- trigonal KNaThF<sub>6</sub> (space group #147): r2SCAN cell volume (18 atoms) 269.5 Å³
- BaSnZr2O6 (space group Amm2): MACE-MPA-0 (machine-learned potential) unit cell volume (Z = 2) 306.4 Å³
- tetragonal HfAu<sub>2</sub> (space group #139): PBEsol unit-cell volume 107.2 Å³, number of atoms in the cell 6
- monoclinic MgCu<sub>2</sub>Ga (space group #12): LDA conventional cell volume 106.5 Å³, number of formula units Z 2, volume per atom 13.32 Å³